Simulation summary

Q: What does HSE06 with spin–orbit coupling give for electrons as charge carriers in La5GaSe8 [I-4]?
A: The highest power factor over relaxation time (with a coefficient of at least 100 microvolt per K, 300 K) is 2.8 ×10¹⁰ W/(m K² s).

Task: estimate the r2SCAN+rVV10 result for C8H34Co4N4O18P6 [P-1].
Answer: energy above hull 114 meV/atom, cohesive energy 4.30 eV/atom and density 2.11 g/cm³